{"formula": "AlGa2", "sg": "C2/m, no. 12", "xc": "r²SCAN", "elastic stiffness constant C46 [GPa]": 2.4}
{"formula": "RhTe4Ti", "sg": "C2/m, no. 12", "xc": "r2SCAN+rVV10", "elastic stiffness constant C46 [GPa]": -0.7}